| Formula | Space group | Functional | Result |
|---|---|---|---|
| Tl2SrMnCl6 | #148 | r²SCAN+U+rVV10 shifted to the HSE06 gap | direct absorption onset at α = 1 μm⁻¹ 5.19 eV; theoretical absorption onset energy minus bandgap 0.18 eV; direct absorption onset at α = 10 μm⁻¹ 5.51 eV; coefficient of direct absorption for 589 nm light 0.00 per μm; ideal solar cell efficiency for a 0.5 μm thick absorber with direct absorption only 0.0 % |
| NH4(H2O2)F | Pnma | r²SCAN+rVV10 shifted to the HSE06 gap | direct absorption onset at α = 1 μm⁻¹ 6.40 eV; theoretical absorption onset energy minus bandgap 0.05 eV; coefficient of direct absorption for 589 nm light 0.00 per μm; ideal solar cell efficiency for a 0.5 μm thick absorber with direct absorption only 0.0 % |
| C8H3NOS2 | P21/c | r²SCAN+rVV10 shifted to the HSE06 gap | direct absorption onset at α = 1 μm⁻¹ 3.71 eV; theoretical absorption onset energy minus bandgap 0.13 eV; direct absorption onset at α = 10 μm⁻¹ 3.75 eV; coefficient of direct absorption for 589 nm light 0.00 per μm; ideal solar cell efficiency for a 0.5 μm thick absorber with direct absorption only 0.5 % |
| CuIn2GeO6 | P1 | r²SCAN shifted to the HSE06 gap | direct absorption onset at α = 1 μm⁻¹ 3.10 eV; theoretical absorption onset energy minus bandgap 0.00 eV; direct absorption onset at α = 10 μm⁻¹ 3.15 eV; coefficient of direct absorption for 589 nm light 0.00 per μm; ideal solar cell efficiency for a 0.5 μm thick absorber with direct absorption only 2.6 % |